{"formula": "hexagonal ScNi4B", "sg": "P6/mmm, No. 191", "xc": "DFT (r2SCAN)", "magnetic moment per atom [μB per atom]": 0.00}
{"formula": "cubic SrMnO3", "sg": "Pm-3m, No. 221", "xc": "r2SCAN+U", "magnetic moment per atom [μB per atom]": 0.00}
{"formula": "trigonal Li2Pt3Al6", "sg": "P-3m1, No. 164", "xc": "DFT-PBEsol", "magnetic moment per atom [μB per atom]": 0.00}
{"formula": "cubic HfPdGe", "sg": "F-43m, No. 216", "xc": "r2SCAN+rVV10", "magnetic moment per atom [μB per atom]": 0.00}
{"formula": "rock-salt CsF", "xc": "r2SCAN+rVV10", "magnetic moment per atom [μB per atom]": 0.00}
{"formula": "skutterudite LaRu4P12", "xc": "DFT-PBE", "magnetic moment per atom [μB per atom]": 0.00}
{"formula": "hexagonal Li5AsTe", "sg": "P63/mmc, No. 194", "xc": "r2SCAN+rVV10", "magnetic moment per atom [μB per atom]": 0.00}
{"formula": "monoclinic Na4WMo3O14", "sg": "C2/c, No. 15", "xc": "r2SCAN+rVV10", "magnetic moment per atom [μB per atom]": 0.00}
{"formula": "rhombohedral Li7SbS6", "sg": "R3, No. 146", "xc": "DFT (r2SCAN)", "magnetic moment per atom [μB per atom]": 0.00}
{"formula": "trigonal RbAu3Se2", "sg": "P-3m1, No. 164", "xc": "DFT (r2SCAN)", "magnetic moment per atom [μB per atom]": 0.00}
{"formula": "tetragonal Rb5In4I9", "sg": "I4/mmm, No. 139", "xc": "DFT (r2SCAN)", "magnetic moment per atom [μB per atom]": 0.00}
{"formula": "tetragonal BaCu2F8", "sg": "I422, No. 97", "xc": "DFT (r2SCAN)", "magnetic moment per atom [μB per atom]": 0.00}